Computed values

Q: What does DFT-r2SCAN give for CuGa3Sm [I4mm, #107] (remark: 4f levels left out)?
A: The calculated VBM–CBM gap is 0.00 eV.

Q: What does DFT-HSE06 give for MgPtO3 [R3c]?
A: The calculated VBM–CBM gap is 2.84 eV.

Q: What does DFT-r2SCAN give for CaGa6Ni [P4/mmm, #123]?
A: The calculated VBM–CBM gap is 0.00 eV.

Task: estimate the DFT-HSE06 result for CaF4Sr [I4_1/amd, #141].
Answer: calculated VBM–CBM gap 9.10 eV